{"formula": "monoclinic MgAgAlSe₃", "sg": "#8", "case": "Cm-type order, 57% pairs of dissimilar atoms", "xc": "B1WC", "remark": "doubtful: it includes the strain energy of another functional's geometry", "energy difference ΔE with respect to the Cm arrangement having 71% dissimilar-atom pairs [meV atom⁻¹]": 60.58}